Calculated properties

Task: estimate the PBEsol+DMFT result for PbCuAsS4 (C2).
Answer: electronic heat capacity coefficient γ 7.651 mJ/(mol K²)

Task: estimate the PBEsol+DMFT result for orthorhombic PdCoCu<sub>4</sub> (Pmmm, No. 47).
Answer: electronic heat capacity coefficient γ 66.72 mJ/(mol K²)

Task: estimate the PBEsol+DMFT result for tetragonal ScFe<sub>4</sub>P<sub>2</sub> (P4<sub>2</sub>/mnm, No. 136).
Answer: electronic heat capacity coefficient γ 37.373 mJ/(mol K²)

Q: What does PBEsol+DMFT give for rhombohedral Ti<sub>3</sub>Mg<sub>2</sub> (R-3m, No. 166)?
A: The electronic heat capacity coefficient γ is 38.620 mJ/(mol K²).

Task: estimate the PBEsol+DMFT result for orthorhombic Ti<sub>5</sub>Cu<sub>6</sub>Al (Immm, No. 71).
Answer: electronic heat capacity coefficient γ 68.48 mJ/(mol K²)

Task: estimate the PBEsol+DMFT result for hexagonal Y<sub>3</sub>CoInS<sub>7</sub> (P6<sub>3</sub>, No. 173) (remark: doubtful: the run may have ended in a false, metastable or unconverged electronic or spin state).
Answer: electronic heat capacity coefficient γ 49.15 mJ/(mol K²)

Task: estimate the PBEsol+DMFT result for orthorhombic TiWCo<sub>4</sub>Ru<sub>2</sub>Al<sub>4</sub> (Pmm2, No. 25).
Answer: electronic heat capacity coefficient γ 39.52 mJ/(mol K²)

Q: What does PBEsol+DMFT give for CdPd5Zn2 (I4/mmm)?
A: The electronic heat capacity coefficient γ is 4.392 mJ/(mol K²).

Task: estimate the PBEsol+DMFT result for trigonal Ni<sub>4</sub>In<sub>3</sub>Sn<sub>2</sub>Sb (P3m1, No. 156) (-2.4% equibiaxial strain in (0001)).
Answer: electronic heat capacity coefficient γ 9.08 mJ/(mol K²)

Task: estimate the PBEsol+DMFT result for tetragonal CaRh<sub>2</sub>Al<sub>2</sub>(100) surface (P4/mbm, No. 127) (film thickness 3.7 Å).
Answer: electronic heat capacity coefficient γ 7.975 mJ/(mol K²)

Q: What does PBEsol+DMFT give for tetragonal ScV<sub>2</sub>Al<sub>4</sub> (I4/mmm, No. 139)?
A: The electronic heat capacity coefficient γ is 10.290 mJ/(mol K²).

Q: What does PBEsol+DMFT give for monoclinic TiSiTa<sub>2</sub>C<sub>4</sub> (P2/m, No. 10)?
A: The electronic heat capacity coefficient γ is 6.360 mJ/(mol K²).

Task: estimate the PBEsol+DMFT result for a film, in (0001) orientation, of Rh<sub>2</sub>Ni<sub>3</sub> (roughly 10 Å in thickness, corresponding to a {111} face of the cubic parent).
Answer: electronic heat capacity coefficient γ 41.240 mJ/(mol K²)

Q: What does PBEsol+DMFT give for MnP-type PdGe (Pnma, No. 62)?
A: The electronic heat capacity coefficient γ is 1.078 mJ/(mol K²).

Task: estimate the PBEsol+DMFT result for Ti3Nb (Amm2).
Answer: electronic heat capacity coefficient γ 21.576 mJ/(mol K²)
Experimentally, Ti0.75Nb0.25 (alloy) has a Sommerfeld coefficient of 8.45 mJ/(mol K²) (low-temperature specific heat).

Q: What does PBEsol+DMFT give for orthorhombic TaCo<sub>6</sub>Al<sub>5</sub> (Cmmm, No. 65)?
A: The electronic heat capacity coefficient γ is 42.58 mJ/(mol K²).

Q: What does PBEsol+DMFT give for orthorhombic Ta<sub>2</sub>TiW<sub>3</sub> (Cmmm, No. 65)?
A: The electronic heat capacity coefficient γ is 16.596 mJ/(mol K²).

Q: What does PBEsol+DMFT give for HfRuSi (P-62m)?
A: The electronic heat capacity coefficient γ is 3.171 mJ/(mol K²).

Q: What does PBEsol+DMFT give for FeSi2 (P4/mmm)?
A: The electronic heat capacity coefficient γ is 2.655 mJ/(mol K²).

Q: What does PBEsol+DMFT give for V5Ru (Cmmm)?
A: The electronic heat capacity coefficient γ is 18.216 mJ/(mol K²).

Task: estimate the PBEsol+DMFT result for CoNi2Al (R-3m) (on the lattice of CoNi2Cu).
Answer: electronic heat capacity coefficient γ 55.56 mJ/(mol K²)

Task: estimate the PBEsol+DMFT result for hexagonal LaNiSb (P6<sub>3</sub>/mmc, No. 194) (+3.6% equibiaxial strain in (10-10)).
Answer: electronic heat capacity coefficient γ 4.269 mJ/(mol K²)

Task: estimate the PBEsol+DMFT result for hexagonal Ti<sub>4</sub>InC<sub>2</sub>As (P-6m2, No. 187).
Answer: electronic heat capacity coefficient γ 10.080 mJ/(mol K²)

Task: estimate the PBEsol+DMFT result for a (001) film of ZrMnGe (about 14 Å thick (on the ordered crystal's own axes), with Ta for the outermost Zr).
Answer: electronic heat capacity coefficient γ 9.429 mJ/(mol K²)